DFT results

compound  space group  theory  remark  m<sub>e</sub>* [m0]
cubic ordered Cd<sub>0.25</sub>Zn<sub>0.75</sub>O  P-43m  PBE  doubtful: the gap is so narrow that the bands may be inverted  0.06
cubic Ca<sub>2</sub>MgWO<sub>6</sub> (calcium magnesium tungstate)  Fm-3m  TASK  doubtful  1.20